Computed values

CdPtIn (F-43m) / r2SCAN+rVV10+SOC / unit cell volume (12 atoms): 256.5 Å³
TlPd5As (P4/mmm) / r2SCAN / volume of the conventional unit cell: 115.6 Å³ / number of atoms in the cell: 7 / volume per atom: 16.51 Å³
CsAlPoTe (Fmmm) / HSEsol / unit-cell volume: 1189 Å³ / number of atoms in the cell: 32
Cu8In6RhSnO16 (R-3m) / r2SCAN / unit cell volume (hexagonal axes): 1297 Å³ / number of formula units Z: 3